Calculated properties

formula  symmetry  theory  result
C12H12Cl4N2Pt  P-1  rVV10  unit cell volume (31 atoms) 358.3 Å³; volume per atom 11.56 Å³
Pt2PdRuGe2Si2  Pm  GGA-PBEsol  unit cell volume (8 atoms) 120.4 Å³
ZrGe2  P6222  r²SCAN-L  volume of the unit cell (9 atoms) 164.7 Å³
ZrHfC  R3m, No. 160  r²SCAN  unit-cell volume (hexagonal axes) 151.4 Å³; number of formula units Z 3; volume per atom 16.82 Å³
KNa$_2$Al$_3$F$_{12}$  C2/m, No. 12  r²SCAN  cell volume V 520.2 Å³; number of formula units Z 2
Cs$_2$UO$_4$  I4/mmm, No. 139  r²SCAN  volume of the conventional unit cell 289.8 Å³; number of formula units Z 2
HfTi2Nb6P  Cmcm  r²SCAN  cell volume V (40 atoms) 700.0 Å³
In5Sb2As3  C2  PET-OMat-S+D3(BJ) (machine-learned potential)  unit cell volume 620.7 Å³; number of formula units Z 2; volume per atom 31.03 Å³
BaAu2H8  I4/mmm  r²SCAN  unit cell volume (22 atoms) 330.9 Å³
Mg$_4$La$_4$Bi$_3$SbO$_2$  Amm2, No. 38  GGA-PBEsol  unit cell volume 662.4 Å³; number of atoms in the cell 28; volume per atom 23.66 Å³
BaPd2In2  P4/nmm  GGA-PBEsol  volume of the conventional unit cell (Z = 2) 240.0 Å³; volume per atom 24.00 Å³
Co$_6$Ge$_2$B  Amm2, No. 38  r²SCAN  cell volume 192.4 Å³; number of formula units Z 2; volume per atom 10.69 Å³